Eu2(CN2)F2 (space group No. 164) was studied in DFT (r2SCAN), where its electrons per atom (filled shells, Eu 5d) equals 0.7, its band centre from the valence band top (filled shells, Eu 5d) equals -7.28 eV, its electrons per atom (filled shells, Eu 4f) equals 7.0, its band centre from the valence band top (filled shells, Eu 4f) equals -0.16 eV, its electrons per atom (filled shells, C 2p) equals 1.9 and its band centre from the valence band top (filled shells, C 2p) equals -7.77 eV.
Within DFT (r2SCAN), InGa3PBi3 (space group Amm2) (remark: doubtful; metallic, and in good metals electrons carry most of the heat; the lattice part leaves out scattering by electrons, so may be too high) is found to have a mean lattice thermal conductivity at 300 K of 1.595 W/(m K) and a mean lattice thermal conductivity at 300 K with a single isotope of each element of 1.599 W/(m K).
Within DFT (r2SCAN), Ni2Ta9Se6 (space group No. 189) is found to have a plasma frequency of 1.37 eV, a rms Fermi velocity of 2.04 ×10⁵ m/s, a resistivity times mean free path of 62.7 ×10⁻¹⁶ Ω m², a lowest plasma frequency of 0.60 eV, a highest plasma frequency of 2.21 eV and a resistivity times mean free path along best axis of 26.1 ×10⁻¹⁶ Ω m².
Within DFT (r2SCAN), Zr5Bi (space group No. 189) is found to have a mean Bader basin volume (Zr) of 22.0 Å³ and a mean Bader basin volume (Bi) of 30.6 Å³.
Within r2SCAN+rVV10, Y3Ge5 (011) on top of PrMg (100) is found to have a work of separation of 2.65 J/m², a shortest distance across of 3.00 Å and a contact potential of 1.89 eV.
Within hybrid DFT (HSE06), Ra4AcThMo2O12 (space group Cc) (remark: the magnetic order is undecided) is found to have a largest atomic moment of 0.58 μB, a magnetisation of 0.00 T and a lead of parallel spins over the best other order of 0.0 meV per magnetic atom.
Within PET-OMat-S (machine-learned potential), Sn3Ge2 (space group No. 44) (at 1 GPa) is found to have a lowest optical phonon at the zone centre (negative if imaginary) of 35.45 cm⁻¹.
Within DFT (r2SCAN), Sc4MgIr2Zn (space group No. 166) is found to have a volume of 17.9 Å³/atom.
Within DFT (r2SCAN), Zn2GeSiN4 (space group No. 4) (at 300 K) is found to have a lattice thermal conductivity of 48 W/(m K), an isotopically pure lattice thermal conductivity of 50 W/(m K), a lattice thermal conductivity in 100 nm grains of 11 W/(m K), a lattice thermal diffusivity of 19 mm²/s, an isochoric heat capacity of 2.57 MJ/(m³ K) and a heat capacity weighted anharmonic linewidth percent of frequency of 0.66.
Within DFT (r2SCAN), Nb2Cr4Al3C3 (space group No. 15) is found to have a net moment of 0.00 μB/atom.
Within hybrid DFT (HSE06), K2CrPuS4 (space group P2/m) is found to have a calculated band gap of 0.82 eV.
Within r2SCAN+U and HSE06, Ti2VO2(PO4)2 (space group No. 14) is found to have a highest polar longitudinal frequency of 1230 cm-1.
Within r2SCAN with HSE06 band edges, a Ge-for-P substitution (Ge_{P}) in arsenopyrite-type rhodium diphosphide (site 4e at 0.34 0.62 0.13, in the growth that favours it most) is found to have a formation energy with Fermi level at valence band top (charge 0) of 0.84 eV and a formation energy with Fermi level at valence band top (charge -1) of 0.85 eV.
Within hybrid DFT (HSE06), FeRuAg2O8 (space group No. 82) is found to have a net moment of 0.17 μB/atom.
Within AMSET without the carriers' screening of phonons (r2SCAN's bands fitted to HSE06's, with spin-orbit coupling), AuAlTe2 (space group No. 122) (temperature: 600, bands: hse06, carriers: holes, doping: 19) is found to have a Seebeck coefficient with 10¹⁹ holes per cm³ at 600 K by AMSET of 328 μV/K, a peak power factor with holes at 600 K by AMSET of 15.1 μW/(cm K²), a peak power factor with holes at 600 K by AMSET along the best axis of 16.1 μW/(cm K²), a ratio of the best axis's peak power factor with holes at 600 K by AMSET to the worst axis's at that doping of 1.1 and a peak figure of merit with holes at 600 K for an assumed lattice of 0.50.
The (11-21) surface plane of strontium zinc niobate (Sr3ZnNb2O9) (space group No. 164) (O (out of NbO2) termination above NbO (out of NbO2) and SrO, from the bulk band edges) was studied in DFT (r2SCAN), where its surface electron affinity equals 3.05 eV.
Within DFT (r2SCAN), MgSn(CO3)2 (space group No. 148) is found to have a calculated band gap of 4.09 eV.
Within PET-MAD-S 1.6 (machine-learned potential), CdHg2TeSSe (space group No. 4) is found to have a volume of 30.0 Å³/atom.
Within r2SCAN with HSE06 band edges, an Al-for-Si substitution (Al_{Si}) in Cu3Ga3SiSe8 (space group No. 81) (in the growth that favours it most) is found to have a formation energy with Fermi level at valence band top (charge 0) of 0.60 eV and a formation energy with Fermi level at valence band top (charge -1) of 0.68 eV.
Ca2Pt2InGe3 (space group No. 8) was studied in DFT (r2SCAN), where its mean Bader basin volume (Ca) equals 13.4 Å³, its mean Bader basin volume (Pt) equals 24.8 Å³, its mean Bader basin volume (In) equals 22.6 Å³ and its mean Bader basin volume (Ge) equals 20.2 Å³.
thulium oxide (Tm2O3) (space group No. 206) (at 600 K) was studied in DFT (r2SCAN), where its median free path (heat carriers) equals 71 nm, its median speed (heat carriers) equals 2.6 km/s and its median lifetime (heat carriers) equals 22 ps.
Within r2SCAN+rVV10, OsBr5Cl (space group P-1) is found to have a volume of 29.3 Å³/atom.
Hf2TiFe3 (space group No. 123) was studied in DFT (r2SCAN), where its field gradient Vzz (Hf) equals -0.42 ×10²¹ V/m², its field gradient's asymmetry (Hf) equals 0.00, its quadrupole coupling size (Hf) equals 34.2 MHz, its highest NQR line (Hf) equals 7.33 MHz, its field gradient Vzz (Ti) equals 0.07 ×10²¹ V/m² and its field gradient's asymmetry (Ti) equals 0.00.
The (10-10) surface of Cr3N2 (space group R-3c) (ending in Cr3N2 over Cr3N2) was studied in DFT (r2SCAN), where its work function equals 3.90 eV.
K3NpO4(O2) (space group No. 14) (at 300 K) was studied in DFT (r2SCAN), where its cubic forces at classical thermal displacements percent of harmonic equals 18, its four phonon percent of heat carrying phonons scattering equals 18 and its tunnelling percent of conductivity equals 20.
MgSc2Au (space group No. 123) was studied in MACE-MPA-0 (machine-learned potential), where its energy of formation equals -0.44 eV/atom.
MgNi3P2 (space group No. 12) was studied in DFT (r2SCAN), where its colour CIELAB (L*) equals 75, its colour CIELAB (a*) equals 3, its colour CIELAB (b*) equals 3 and its colour CIELAB (C*) equals 4.
Within revPBE+D3, HfAu3 (space group No. 59) is found to have an energy of formation of -0.50 eV/atom.
Within DFT (r2SCAN), Co2GeS4 (space group Fd-3m) is found to have a mean phonon frequency (Co) of 206 cm-1, a mean phonon frequency (Ge) of 169 cm-1 and a mean phonon frequency (S) of 247 cm-1.
D019 Ni3In (at 8 GPa) was studied in DFT (r2SCAN), where its density of states within about 0.2 eV of the Fermi level equals 0.824 states/eV per atom, its spin polarisation near the Fermi level equals -62.86 % and its largest spin moment on one atom equals 0.312 μB.
Cs4SeS (space group P4/mmm) was studied in r2SCAN+rVV10, where its bulk modulus equals 16 GPa.
Within DFT (r2SCAN), MgHgZn2S4 (space group No. 121) (remark: signs depend on the cell's orientation) is found to have an electrons' part of the Pockels coefficient (r63) of -2.13 pm/V and an electrons' part of the Pockels coefficient (r41) of -2.10 pm/V.